{"formula": "BiZrO4", "sg": "P-1", "case": "(001) surface, ending in O over BiO", "xc": "r2SCAN", "perpendicular relaxation of the outermost oxygen atoms away from the slab's central plane [Å]": -0.06}
{"formula": "defect chalcopyrite CdAl₂Te₄", "case": "Li replacing Cd, defect formation energy minimized over growth conditions", "xc": "r2SCAN+rVV10 with HSE06 band edges", "remark": "further charges may be stable", "midgap formation energy [eV]": -0.08}